r²SCAN gives scheelite-type LuVO4 (I41/a) (at 300 K) a lattice thermal conductivity of 6.3 W/(m K), an isotopically pure lattice thermal conductivity of 6.3 W/(m K), a lattice thermal conductivity in 100 nm grains of 4.3 W/(m K), a lattice thermal diffusivity of 2.3 mm²/s, an isochoric heat capacity of 2.71 MJ/(m³ K) and a heat capacity weighted anharmonic linewidth percent of frequency of 1.8. When LuVO4 (I41/amd) is measured, the thermal conductivity is 7.5 W/(m K) (single crystal, along a, undoped, approximate literature average). r²SCAN predicts that CePtSn (P-62m) has a shear modulus of 49.3 GPa, a Young's modulus of 127 GPa, a Poisson ratio of 0.29, a density of 10.8 g/cm³, a hydrostatic bulk modulus of 102 GPa and a universal anisotropy index of 0.08. r²SCAN predicts that ScSe2 (C2/m) has a rms displacement along one axis at 0 K (Sc) of 0.049 Å and a rms displacement along one axis at 0 K (Se) of 0.044 Å. Boltzmann equation in r2SCAN gives calcium thiogallate (#66) a share of the lattice thermal conductivity that is tunnelling between modes at 300 K by the Boltzmann equation in r2SCAN of 6.00 %, a ratio of the best direction's lattice thermal conductivity to the worst's at 300 K by the Boltzmann equation in r2SCAN of 2.88, a lattice thermal conductivity in its worst direction at 300 K by the Boltzmann equation in r2SCAN of 1.89 W/(m K), a mean width of the phonons, as a share of their frequency, at 300 K by the Boltzmann equation in r2SCAN of 2.30 % and a mean lattice thermal conductivity at 300 K by the Boltzmann equation in r2SCAN of 3.09 W/(m K). PET-OMAD-S (machine-learned potential) predicts that ZrNi5 (Cmmm) (-0.8% uniaxial strain along [010]) (remark: without LO-TO splitting) has a top optical phonon of 266 cm-1. r2SCAN+rVV10 with HSE06 band edges predicts that C2/m AlNbO4(110) on F-43m ZnTe(110) has a valence offset (film less substrate) of -3.52 eV and a conduction offset (film less substrate) of -0.443 eV. r2SCAN+SOC gives n-type conduction in AlGeS (#166) (remark: The undoped crystal's own electrons and holes change the coefficient by 10 μV/K or more up to 10¹⁸ per cm³ at 600 K and up to 10¹⁹ at 900 K, and the second set's often at heavier doping and lower temperature too. Those values hang on the gap, and on giving electrons and holes the same relaxation time. r2SCAN usually makes a gap too narrow. HSE06 gives these bands a gap of 0.78 eV) a highest power factor over relaxation time (300 K) of 16 ×10¹⁰ W/(m K² s), a highest power factor over relaxation time (600 K) of 42 ×10¹⁰ W/(m K² s) and a highest power factor over relaxation time (900 K) of 80 ×10¹⁰ W/(m K² s). r²SCAN gives Ag2AuZn7 (#8) an interband ε2 (3 eV) of 11 and an interband ε2 (5 eV) of 2.9. r²SCAN gives LaZn9Al2 (#141) an absorption of a small sphere in water (400 to 700 nm) of 8.7 μm²/μm³ and an absorption of a small sphere in water (700 to 1350 nm) of 2.7 μm²/μm³. r²SCAN predicts that CoNiSi (#62) has a mean Bader basin volume (Co) of 10.9 Å³, a mean Bader basin volume (Ni) of 10.5 Å³ and a mean Bader basin volume (Si) of 10.1 Å³. r²SCAN gives reidite (zirconium orthosilicate) a shear modulus of 115 GPa and a Young's modulus of 298 GPa. In the lab, ZrSiO4 (zircon, I41/amd) shows a shear modulus of 108.92 GPa (single crystal, 298 K, Hill average from single-crystal elastic constants, ultrasonic pulse) and a Young's modulus of 165 GPa (ceramic, 298 K). HSE06 gives the (100) face of La2Sc2Sb2P (#139) (thickness t = 4.8 Å) (remark: doubtful: it includes the strain energy of another functional's geometry) a surface energy of 0.8 J/m2.